formula & space group & theory & result \\
\hline
C15H10O2 & P-1 & HSE06+D3 & cell volume V (Z = 2) 514.6 Å³ \\
BaIn₆Zn & P4/mmm, No. 123 & r2SCAN & cell volume V (Z = 1) 221.3 Å³ \\